[HISS] MgTi2Mo (space group P4/mmm, no. 123): elastic stiffness coefficient c44 = -3.99 GPa